{"formula": "orthorhombic Zn₃La", "sg": "Pmmn", "xc": "r2SCAN", "⟨q_Bader⟩(La) [e]": 1.35, "⟨q_Bader⟩(Zn) [e]": -0.45}
{"formula": "tetragonal ZrY₂Ge₂", "sg": "P4/mbm", "xc": "r2SCAN", "⟨q_Bader⟩(Y) [e]": 1.52, "⟨q_Bader⟩(Zr) [e]": 0.52, "⟨q_Bader⟩(Ge) [e]": -1.78}
{"formula": "monoclinic SnNb₂C", "sg": "C2/m", "xc": "r2SCAN", "⟨q_Bader⟩(Nb) [e]": 1.25, "⟨q_Bader⟩(Sn) [e]": -0.60, "⟨q_Bader⟩(C) [e]": -1.90}
{"formula": "tetragonal OsRuEuP₂", "sg": "I-4m2", "xc": "r2SCAN", "⟨q_Bader⟩(Eu) [e]": 1.42, "⟨q_Bader⟩(Ru) [e]": -0.16, "⟨q_Bader⟩(Os) [e]": -0.33, "⟨q_Bader⟩(P) [e]": -0.47}
{"formula": "tetragonal Ni₉Ti₂Sc", "sg": "P4/mmm", "xc": "r2SCAN", "⟨q_Bader⟩(Sc) [e]": 1.50, "⟨q_Bader⟩(Ti) [e]": 1.45, "⟨q_Bader⟩(Ni) [e]": -0.49}
{"formula": "monoclinic MnZnKCl₅", "sg": "C2/c", "xc": "r2SCAN+U+rVV10", "⟨q_Bader⟩(K) [e]": 0.87, "⟨q_Bader⟩(Zn) [e]": 1.18, "⟨q_Bader⟩(Mn) [e]": 1.47, "⟨q_Bader⟩(Cl) [e]": -0.71}
{"formula": "monoclinic Pt₂Sc₆C", "sg": "P2₁/c", "xc": "r2SCAN", "⟨q_Bader⟩(Sc) [e]": 1.47, "⟨q_Bader⟩(Pt) [e]": -2.97, "⟨q_Bader⟩(C) [e]": -2.28}
{"formula": "orthorhombic PdTeSe", "sg": "Pmn2₁", "xc": "r2SCAN", "⟨q_Bader⟩(Pd) [e]": 0.02, "⟨q_Bader⟩(Te) [e]": 0.31, "⟨q_Bader⟩(Se) [e]": -0.33}
{"formula": "monoclinic IrRhTa₂Ge₂", "sg": "Pm", "xc": "r2SCAN", "⟨q_Bader⟩(Ta) [e]": 1.56, "⟨q_Bader⟩(Rh) [e]": -1.31, "⟨q_Bader⟩(Ir) [e]": -1.65, "⟨q_Bader⟩(Ge) [e]": -0.08}
{"formula": "Mg(HSeO3)2·4H2O", "sg": "C2/c", "xc": "r2SCAN+rVV10", "⟨q_Bader⟩(Mg) [e]": 1.78, "⟨q_Bader⟩(H) [e]": 0.65, "⟨q_Bader⟩(Se) [e]": 2.08, "⟨q_Bader⟩(O) [e]": -1.24}
{"formula": "orthorhombic SnAu₂Pd₃", "sg": "Cmmm", "xc": "r2SCAN", "⟨q_Bader⟩(Pd) [e]": -0.15, "⟨q_Bader⟩(Au) [e]": -0.22, "⟨q_Bader⟩(Sn) [e]": 0.89}
{"formula": "orthorhombic Gd₂LiCsO₄", "sg": "Cmcm", "xc": "r2SCAN", "⟨q_Bader⟩(Cs) [e]": 0.78, "⟨q_Bader⟩(Li) [e]": 0.88, "⟨q_Bader⟩(Gd) [e]": 2.07, "⟨q_Bader⟩(O) [e]": -1.45}